Computed values

Compound; Space group; Functional; Unit cell volume (hexagonal axes) [Å³]; Number of atoms in the cell; Volume per atom [Å³]
ordered Cd0.5Hg0.5Se0.5Te0.5; R3m; PET-OMAD-S (machine-learned potential); 377.6; 12; 31.46